Calculated properties

Task: estimate the PBEsol+DMFT result for Ti₄Ir₂Co (No. 166).
Answer: γ 21.371 mJ/(mol K²)

Q: What does DFT (PBEsol) give for Y4As3Sb (Cmmm)?
A: The min. optical phonon freq. at Γ (imag. as negative) is 84.23 cm⁻¹, the mean coefficient of linear thermal expansion at room temperature is 10.55 10⁻⁶/K, the average Grüneisen parameter at room temperature is 1.539, the isobaric heat capacity at room temperature is 194.48 J/(mol K) and the standard entropy at 298.15 K is 281.92 J/(mol K).

Task: estimate the DFT (r2SCAN) result for V₅RuGe₂ (No. 115).
Answer: E_above_hull 0.0 meV per atom, cohesion energy 5.15 eV atom⁻¹, electronic DOS g(E_F) 0.52 per eV per atom, γ_bare 9.68 mJ/(mol K²) and mass per unit volume 7.90 g/cm3

Q: What does PBEsol+DMFT give for V₂AlN (No. 194) (lattice parameters set to Ti₂AlN values)?
A: The γ is 10.616 mJ/(mol K²).

Task: estimate the DFT (r2SCAN) result for ZrAgGa2 (P4/mmm).
Answer: E_above_hull 72 meV per atom, cohesion energy 3.97 eV atom⁻¹, electronic DOS g(E_F) 0.33 per eV per atom, γ_bare 3.08 mJ/(mol K²) and mass per unit volume 8.03 g/cm3

Task: estimate the DFT (r2SCAN) result for Y₃Fe₂Ga₉ (No. 71).
Answer: E_above_hull 33 meV per atom, cohesion energy 3.88 eV atom⁻¹, electronic DOS g(E_F) 0.31 per eV per atom, γ_bare 10.1 mJ/(mol K²) and mass per unit volume 6.79 g/cm3

Task: estimate the DFT (r2SCAN) result for SrRh₂Zn (No. 166).
Answer: cohesion energy 3.88 eV atom⁻¹, electronic DOS g(E_F) 0.64 per eV per atom, γ_bare 6.08 mJ/(mol K²) and mass per unit volume 6.72 g/cm3

Q: What does DFT (r2SCAN) give for YZnSn2 (P4/mmm)?
A: The E_above_hull is 106 meV per atom, the cohesion energy is 3.44 eV atom⁻¹, the electronic DOS g(E_F) is 0.47 per eV per atom, the γ_bare is 4.44 mJ/(mol K²), the mass per unit volume is 7.03 g/cm3 and the formation enthalpy with spin-orbit coupling is -0.409 eV atom⁻¹.

Task: estimate the DFT (r2SCAN) result for Ca₃Ir(CN)₃ (No. 176).
Answer: C_V at 50 K 43 J/(mol K), C_V at 100 K 95 J/(mol K), C_V at 200 K 154 J/(mol K), C_V at 298 K 184 J/(mol K), C_V at 600 K 219 J/(mol K) and C_V at 1000 K 235 J/(mol K)

Q: What does DFT (r2SCAN) give for ThIrIn₅ (No. 123)?
A: The E_above_hull is 0.0 meV per atom, the cohesion energy is 4.03 eV atom⁻¹, the electronic DOS g(E_F) is 0.53 per eV per atom, the γ_bare is 8.68 mJ/(mol K²), the mass per unit volume is 9.91 g/cm3 and the formation enthalpy with spin-orbit coupling is -0.445 eV atom⁻¹.

Task: estimate the DFT (r2SCAN) result for ScFe₃Rh₄ (No. 123).
Answer: E_above_hull 30 meV per atom, cohesion energy 5.39 eV atom⁻¹, electronic DOS g(E_F) 0.67 per eV per atom, γ_bare 12.64 mJ/(mol K²) and mass per unit volume 9.18 g/cm3

Task: estimate the DFT (r2SCAN) result for CoNi₂Rh (No. 40).
Answer: E_above_hull 2 meV per atom, cohesion energy 4.88 eV atom⁻¹, electronic DOS g(E_F) 0.94 per eV per atom, γ_bare 8.84 mJ/(mol K²) and mass per unit volume 10.03 g/cm3

Task: estimate the r2SCAN+U result for NbV₃O₈ (No. 8).
Answer: C_V at 50 K 22 J/(mol K), C_V at 100 K 78 J/(mol K), C_V at 200 K 170 J/(mol K), C_V at 298 K 221 J/(mol K), C_V at 600 K 274 J/(mol K) and C_V at 1000 K 289 J/(mol K)

Task: estimate the r2SCAN, harmonic result for LaNiCuSn2 (P4/nmm).
Answer: band-edge frequency ratio f_upper/f_lower of the first phononic bandgap calculated with r2SCAN (1 if no gap exists) 1.04, ZPVE (r²SCAN) 24.2 meV per atom and vibrational contribution to the entropy at 298 K using the r²SCAN functional 197.5 J/(mol K)

Task: estimate the PBEsol+DMFT result for NiCuTe (F-43m).
Answer: γ 4.413 mJ/(mol K²)

Task: estimate the DFT (r2SCAN) result for Y₂ScAg₆ (No. 12).
Answer: E_above_hull 81 meV per atom, cohesion energy 3.50 eV atom⁻¹, electronic DOS g(E_F) 0.50 per eV per atom, γ_bare 10.62 mJ/(mol K²) and mass per unit volume 7.77 g/cm3

Q: What does DFT (r2SCAN) give for V₂W₄Al₃C₃ (No. 15)?
A: The E_above_hull is 102 meV per atom, the cohesion energy is 6.45 eV atom⁻¹, the electronic DOS g(E_F) is 0.65 per eV per atom, the γ_bare is 18.5 mJ/(mol K²), the mass per unit volume is 10.36 g/cm3 and the formation enthalpy with spin-orbit coupling is -0.196 eV atom⁻¹.

Task: estimate the PBEsol+DMFT result for W₃Co₂Al₃ (No. 189).
Answer: γ 8.616 mJ/(mol K²)

Q: What does r2SCAN+rVV10 give for Zr5Te6 (P-3m1)?
A: The entropy of lattice vibrations at 50 K is 57 J/(mol K), the entropy of lattice vibrations at 100 K is 164 J/(mol K), the entropy of lattice vibrations at 200 K is 323 J/(mol K), the entropy of lattice vibrations at 298 K is 427 J/(mol K), the entropy of lattice vibrations at 600 K is 615 J/(mol K) and the entropy of lattice vibrations at 1000 K is 755 J/(mol K).

Task: estimate the r2SCAN+U+rVV10 result for NaPb₂MnBr₈ (No. 10).
Answer: E_above_hull 76 meV per atom, electronic DOS g(E_F) 0.30 per eV per atom, γ_bare 8.6 mJ/(mol K²), mass per unit volume 4.96 g/cm3 and formation enthalpy with spin-orbit coupling -1.021 eV atom⁻¹

Task: estimate the DFT (r2SCAN) result for Ru2MnGa (P4/mmm).
Answer: E_above_hull 57 meV per atom, cohesion energy 4.95 eV atom⁻¹, electronic DOS g(E_F) 0.50 per eV per atom, γ_bare 4.68 mJ/(mol K²) and mass per unit volume 10.18 g/cm3

Q: What does r2SCAN, harmonic give for V2AlC MAX phase (P63/mmc)?
A: The vibrational contribution to the entropy at 298 K using the r²SCAN functional is 66.4 J/(mol K), the highest optical phonon frequency at the Gamma point calculated with r2SCAN without LO/TO splitting is 700 cm⁻¹, the max. imag. phonon freq. (r2SCAN, listed as negative, 0 if none) is 0 cm⁻¹, the lowest zone-centre optical mode frequency calculated with r2SCAN (negative if imaginary) is 112 cm⁻¹, the first moment of the normalized r2SCAN phonon density of states is 376 cm⁻¹ and the ZPVE (r²SCAN) is 70.0 meV per atom.

Task: estimate the PBEsol+DMFT result for the (112̄0) WRuNiSi₃ surface (No. 160) (film thickness 3.9 Å).
Answer: γ 7.584 mJ/(mol K²)

Task: estimate the PBEsol+DMFT result for FeIrCo₄ (No. 47) (remark: not the ground state).
Answer: γ 51.690 mJ/(mol K²)